r2SCAN gives monoclinic AgRuP2O8 [C2/m, no. 12] a nearest neighbours (P–O) of 1.49 Å, a nearest neighbours (Ru–O) of 1.92 Å and a nearest neighbours (Ag–O) of 2.14 Å.